* SmN in Fm-3m: hybrid DFT (HSE06) clamped-ion dielectric permittivity ε(∞) 10.2, index of refraction (n) 3.20, birefringence δ 0.000, reflectivity below the band gap 0.274, optical polarizability 5.81 Å³ per formula unit
* Na2UTe2O10 in C2/m: hybrid DFT (HSE06) clamped-ion dielectric permittivity ε(∞) 3.29, index of refraction (n) 1.81, birefringence δ 0.196, reflectivity below the band gap 0.084, optical polarizability 21.6 Å³ per formula unit
* Cs3MgH5 in I4/mcm: DFT (r2SCAN) clamped-ion dielectric permittivity ε(∞) 2.91, ε0 − ε∞ 5.75, index of refraction (n) 1.70, birefringence δ 0.008, reflectivity below the band gap 0.068, optical polarizability 20.5 Å³ per formula unit
* C12H8CoN10 in C2/m: hybrid DFT (HSE06) clamped-ion dielectric permittivity ε(∞) 2.83, index of refraction (n) 1.68, birefringence δ 0.095, reflectivity below the band gap 0.065, optical polarizability 31.9 Å³ per formula unit
* Sr2Cu(AsO4)2 in C2/m: r2SCAN and HSE06 clamped-ion dielectric permittivity ε(∞) 2.82, ε0 − ε∞ 4.76, index of refraction (n) 1.68, birefringence δ 0.075, reflectivity below the band gap 0.064, optical polarizability 18.0 Å³ per formula unit
* CdZnSe2 in Pnma: hybrid DFT (HSE06) clamped-ion dielectric permittivity ε(∞) 6.69, index of refraction (n) 2.59, birefringence δ 0.111, reflectivity below the band gap 0.196, optical polarizability 15.2 Å³ per formula unit
* GeBrCl in R3m: DFT (r2SCAN) clamped-ion dielectric permittivity ε(∞) 4.75, lowest optical phonon frequency at Γ -42 1/cm, highest zone-centre vibrational frequency including the LO shift 237 1/cm
* tapiolite-(Mn) (MnTa2O6): r2SCAN+U and HSE06 clamped-ion dielectric permittivity ε(∞) 4.80, ε0 − ε∞ 30.2, index of refraction (n) 2.19, birefringence δ 0.044, reflectivity below the band gap 0.139, optical polarizability 14.2 Å³ per formula unit [lab value: MnTa2O6 (manganotantalite, Pbcn): size of the birefringence = 0.15 (single crystal, at 589 nm)]
* V4OF11 in P1: hybrid DFT (HSE06) clamped-ion dielectric permittivity ε(∞) 2.76, index of refraction (n) 1.66, birefringence δ 0.159, reflectivity below the band gap 0.062, optical polarizability 17.5 Å³ per formula unit
* KTbP4O12 in P21: hybrid DFT (HSE06) clamped-ion dielectric permittivity ε(∞) 2.52, index of refraction (n) 1.59, birefringence δ 0.018, reflectivity below the band gap 0.052, optical polarizability 19.1 Å³ per formula unit
* Fe-cordierite (Fe2Al4Si5O18): r2SCAN+U and HSE06 (remark: has imaginary modes) clamped-ion dielectric permittivity ε(∞) 2.38, index of refraction (n) 1.54, birefringence δ 0.016, reflectivity below the band gap 0.046, optical polarizability 29.8 Å³ per formula unit, ωLO,max 1234 1/cm [lab value: refractive index = 1.57 (sekaninaite, orthorhombic, at 589 nm)]
* Tl4V2O7 in P-3m1: DFT (r2SCAN) clamped-ion dielectric permittivity ε(∞) 5.00, ε0 − ε∞ 19.6, index of refraction (n) 2.24, birefringence δ 0.155, reflectivity below the band gap 0.146, optical polarizability 32.4 Å³ per formula unit
* La3CuGeS7 in P63: DFT (r2SCAN) clamped-ion dielectric permittivity ε(∞) 6.71, ε0 − ε∞ 8.45, index of refraction (n) 2.59, birefringence δ 0.049, reflectivity below the band gap 0.196, optical polarizability 43.1 Å³ per formula unit
* α-Hg3S2Cl2 in I213: r2SCAN and r2SCAN+rVV10 clamped-ion dielectric permittivity ε(∞) 4.93, ε0 − ε∞ 7.69, index of refraction (n) 2.22, birefringence δ 0.000, reflectivity below the band gap 0.144, optical polarizability 24.2 Å³ per formula unit
* claudetite II (As2O3): r2SCAN and r2SCAN+rVV10 clamped-ion dielectric permittivity ε(∞) 3.67, ε0 − ε∞ 3.58, index of refraction (n) 1.92, birefringence δ 0.186, reflectivity below the band gap 0.099, optical polarizability 8.99 Å³ per formula unit [lab value: refractive index = 1.92 (claudetite, at 589 nm, anisotropic crystal), size of the birefringence = 0.14 (claudetite, greatest minus least index)]
* double perovskite Ca2AlNbO6: DFT (r2SCAN) clamped-ion dielectric permittivity ε(∞) 4.24, ε0 − ε∞ 19.3, index of refraction (n) 2.06, birefringence δ 0.016, reflectivity below the band gap 0.120, optical polarizability 13.7 Å³ per formula unit